Calculated properties

When WNb$_{2}$HfC$_{3}$ (R3m, rhombohedral) is calculated with PET-OMat-S (machine-learned potential), the elastic constant C44 is 32.69 GPa and the Poisson's ratio (Hill average) is 0.353.
When ZnAgCd (P-6m2, hexagonal) is calculated with PET-MAD-S 1.6 (machine-learned potential), the elastic constant C44 is 12.11 GPa, the Poisson's ratio (Hill average) is 0.369, the longitudinal speed of sound in a polycrystal is 3.472 km/s, the transverse speed of sound in a polycrystal is 1.584 km/s and the elastic Debye temperature is 204.8 K.